Calculated properties

r²SCAN+rVV10 predicts that Fm-3m Pt(111) on Fd-3m YNi2(110), fit 4 has a work of separation of 4.41 J/m², a shortest distance across of 2.38 Å and a contact potential of 2.08 eV.
r²SCAN+rVV10 predicts that tetragonal GeO2(100)/LaCuOS(001) has a work of separation of 0.583 J/m², a shortest distance across of 2.06 Å and an interface dipole of 0.716 eV.
r²SCAN+rVV10 predicts that Ti5Al2C3(0001)/ZrTe2(0001) has a work of separation of 2.07 J/m², a shortest distance across of 2.68 Å and a contact potential of -0.15 eV.
r²SCAN+rVV10 predicts that Ag2GeO3(001)/Ag2O(110) has a work of separation of 1.61 J/m², a shortest distance across of 2.18 Å and an interface dipole of 1.16 eV.
r²SCAN+rVV10 gives TaN(11-20) [P-6m2]/NdBO3(101) (remark: this method failed a lab check: work of separation) a work of separation of 1.73 J/m².
r²SCAN+rVV10 gives LaBi(100)/Y6WO12(11-20) (remark: this method failed a lab check: work of separation) a work of separation of 1.03 J/m².
r²SCAN+rVV10 predicts that Fm-3m ScSe(100) on Im-3m W(110) has a work of separation of 2.08 J/m², a shortest distance across of 2.60 Å and a contact potential of -1.74 eV.
r²SCAN+rVV10 predicts that TiN(001) on Hf-terminated HfB2(0001) has a work of separation of 2.89 J/m², a work of adhesion (at most twice the metal's surface energy) of 2.89 J/m², a contact angle of 52 degrees and a spacing of 2.24 Å.
r²SCAN+rVV10 gives NaMgF3(101)/SrMoO4(001), fit 2 a work of separation of 1.11 J/m², a shortest distance across of 2.10 Å and an interface dipole of 0.141 eV.
r²SCAN+rVV10 predicts that ScSe(100)/In(110) has a work of separation of 0.761 J/m², a shortest distance across of 3.05 Å and a contact potential of -0.596 eV.
r²SCAN+rVV10 predicts that SiTe2(10-10)/ZnTe(110) (remark: this method failed a lab check: work of separation) has a work of separation of 0.16 J/m².
r²SCAN+rVV10 gives LiBr(110)/cubic GaN(110) a work of separation of 0.777 J/m², a shortest distance across of 1.96 Å and an interface dipole of -0.404 eV.
r²SCAN+rVV10 gives Nb3B4(001)/WC(10-10) a work of separation of 5.07 J/m², a shortest distance across of 2.04 Å and a contact potential of -1.39 eV.
r²SCAN+rVV10 predicts that Fm-3m SrF2(111) on P42/nmc Zn3P2(101), fit 2 has a work of separation of 0.712 J/m², a shortest distance across of 2.08 Å and an interface dipole of -1.16 eV.
r²SCAN+rVV10 gives GeAsSe(001)/HgCdTe2(100) [zincblende (110)] a work of separation of 0.18 J/m², a shortest distance across of 3.46 Å and an interface dipole of 0.01 eV.
In experiments on Ag on C (diamond), the work of adhesion is 0.45 J/m² (1273 K, liquid metal, contact angle). r²SCAN+rVV10 predicts that Ag(001) on diamond-type C(110) (remark: this method failed its lab check) has a work of separation of 1.97 J/m², a work of adhesion (at most twice the metal's surface energy) of 1.97 J/m² and a contact angle of 59 degrees.
r²SCAN+rVV10 gives TiO2(101) [I41/amd]/InP(110) a work of separation of 0.181 J/m², a shortest distance across of 1.63 Å and an interface dipole of 0.907 eV.
r²SCAN+rVV10 predicts that Fm-3m TiC(100) on C2/m Nb6C5(11-1) has a work of separation of 3.09 J/m², a shortest distance across of 2.08 Å and a contact potential of 0.976 eV.
r²SCAN+rVV10 gives R3c LiTaO3(11-20) on P21/c ZrO2(110) a work of separation of 2.33 J/m², a shortest distance across of 1.98 Å and an interface dipole of 1.57 eV.
r²SCAN+rVV10 predicts that AgScO2(0001)/BaMoO4(001) has a work of separation of 0.684 J/m², a shortest distance across of 2.17 Å and an interface dipole of 0.260 eV.
r²SCAN+rVV10 gives ScAl3(110)/CaTi2O4(010), fit 3 a work of separation of 2.02 J/m², a shortest distance across of 1.79 Å and a contact potential of 0.187 eV.
r²SCAN+rVV10 predicts that Zn(0001)/MoSi2(110) has a work of separation of 2.23 J/m², a shortest distance across of 2.66 Å and a contact potential of -0.0372 eV.
r²SCAN+rVV10 gives Cmcm InBr(010) on Fm-3m CaS(100) a work of separation of 0.334 J/m², a shortest distance across of 3.16 Å and an interface dipole of 0.166 eV.
r²SCAN+rVV10 predicts that Cr(110) on LaInO3(001) (orthorhombic perovskite structure) (remark: this method failed a lab check: a work of adhesion's change between two substrates) has a work of separation of 2.99 J/m², a work of adhesion (at most twice the metal's surface energy) of 2.99 J/m² and a contact angle of 93 degrees.